vdW-DF-cx gives NaGeSb [P63mc] a cell volume V of 169.7 Å³ and a number of atoms in the cell of 6.
rev-vdW-DF2 predicts that Sn4S3Se [Pm] has a cell volume V (8 atoms) of 203.1 Å³ and a volume per atom of 25.39 Å³.
AM05 gives AuPt [Pmmn] a cell volume V (Z = 2) of 63.52 Å³.
MACE-MPA-0 (machine-learned potential) gives LuYNi2In [Amm2] a cell volume V of 201.3 Å³ and a number of atoms in the cell of 10.